With DFT-PBEsol, we obtain for Sn2Nb (Fddd, No. 70) a unit cell volume of 1053 Å³ and a number of formula units Z of 16.
With PET-OMAD-S (machine-learned potential), we obtain for Sc2InN3 (Pmmn) a unit cell volume (12 atoms) of 139.4 Å³ and a volume per atom of 11.62 Å³.
Calculations on V2OF4 (C2/c, No. 15) with PET-OMat-S (machine-learned potential) yield a unit cell volume (28 atoms) of 350.7 Å³.
Calculations on BeB4 (Im-3m, No. 229) with DFT-r2SCAN yield a unit cell volume (10 atoms) of 69.70 Å³.
With DFT-HSE06, we obtain for RhTa6Zr2 (Immm, No. 71) a unit cell volume (Z = 2) of 330.0 Å³ and a volume per atom of 18.33 Å³.
Calculations on Cd2Pb4Se3Te3 (Cm, No. 8) with DFT (LDA) yield a unit cell volume of 664.8 Å³, a number of formula units Z of 2 and a volume per atom of 27.70 Å³.
Calculations on Ge2Bi5 (R-3m, No. 166) with r2SCAN+rVV10 yield a unit cell volume (hexagonal axes) of 612.4 Å³, a number of formula units Z of 3 and a volume per atom of 29.16 Å³.
With DFT-r2SCAN, we obtain for Ta2N (I41/amd, No. 141) a unit cell volume of 157.8 Å³ and a number of formula units Z of 4.
With vdW-DF-cx, we obtain for Pd2ZrTe4 (P3m1) a unit cell volume (7 atoms) of 170.1 Å³.
With GFN1-xTB (tight binding), we obtain for MoTiS3Se (P3m1, No. 156) (remark: doubtful: it relaxed to a cell whose proportions differ from the given one's by over 8%) a unit cell volume (6 atoms) of 108.4 Å³.
With DFT-r2SCAN, we obtain for PaBiBa2O6 (R-3, No. 148) a unit cell volume (hexagonal axes, 30 atoms) of 523.8 Å³.
With DFT-PBEsol, we obtain for SnNiCo2 (P4/mmm, No. 123) a unit cell volume of 49.61 Å³ and a number of formula units Z of 1.
With DFT-r2SCAN, we obtain for Nd(HCO2)3 (R3m, No. 160) a unit cell volume (hexagonal axes) of 396.2 Å³ and a number of formula units Z of 3.
Calculations on Pd2LaMgGe2 (P-3m1, No. 164) with DFT-PBEsol yield a unit cell volume (Z = 1) of 113.7 Å³.
Calculations on Pt2Ir2La5 (Cmce, No. 64) with DFT-r2SCAN yield a unit cell volume (Z = 4) of 935.3 Å³ and a volume per atom of 25.98 Å³.
Calculations on Ag3Sc2 (I4/mmm, No. 139) with DFT-r2SCAN yield a unit cell volume of 191.4 Å³ and a number of formula units Z of 2.
With r2SCAN+D3(BJ), we obtain for c-BN a unit cell volume (8 atoms) of 46.69 Å³.
Calculations on Mg3CdS4 (P4mm, No. 99) with rev-vdW-DF2 yield a unit cell volume of 209.7 Å³ and a number of formula units Z of 1.
With DFT-PBE, we obtain for CrMnNa3S5 (C2/m, No. 12) a unit cell volume of 744.8 Å³, a number of atoms in the cell of 40 and a volume per atom of 18.62 Å³.
Calculations on Rb4Cs2OTe2 (C2/m, No. 12) with DFT-r2SCAN yield a unit cell volume (Z = 2) of 705.8 Å³.
With DFT-r2SCAN, we obtain for SnAlAu (P4/nmm, No. 129) a unit cell volume (6 atoms) of 128.7 Å³ and a volume per atom of 21.45 Å³.
With r2SCAN+rVV10, we obtain for SnAgYTe3 (Cmcm, No. 63) a unit cell volume of 699.4 Å³, a number of atoms in the cell of 24 and a volume per atom of 29.14 Å³.
Calculations on ScCd2NaTe4 (P-3m1, No. 164) with DFT-r2SCAN yield a unit cell volume (8 atoms) of 257.6 Å³.
Calculations on PbSi4C3Ge2 (P3m1, No. 156) with GFN1-xTB (tight binding) yield a unit cell volume (10 atoms) of 160.7 Å³.
With SevenNet-0 (machine-learned potential), we obtain for Sn8AuNi (C222, No. 21) a unit cell volume (20 atoms) of 495.1 Å³.
With DFT-PBEsol, we obtain for Y3CaLi2S6 (C2/m, No. 12) a unit cell volume of 485.9 Å³ and a number of formula units Z of 2.
Calculations on AuPd4W (Pmmm, No. 47) with DFT-r2SCAN yield a unit cell volume of 91.78 Å³, a number of formula units Z of 1 and a volume per atom of 15.30 Å³.
Calculations on Zr2TiS2Se4 (C2/m, No. 12) with rVV10 yield a unit cell volume (Z = 2) of 430.6 Å³.
With vdW-DF3-opt1, we obtain for Ni3Mo4 (P6/mmm, No. 191) a unit cell volume of 92.14 Å³, a number of atoms in the cell of 7 and a volume per atom of 13.16 Å³.
With DFT-PBEsol, we obtain for MoTa2O6 (C2/m, No. 12) (remark: doubtful) a unit cell volume of 205.4 Å³ and a number of formula units Z of 2.
With rev-vdW-DF2, we obtain for Ga2PCl (P-6m2) a unit cell volume (Z = 2) of 230.8 Å³.
Calculations on rock-salt BaO (Fm-3m) with r2SCAN+D4 yield a unit cell volume of 169.0 Å³, a number of atoms in the cell of 8 and a volume per atom of 21.12 Å³.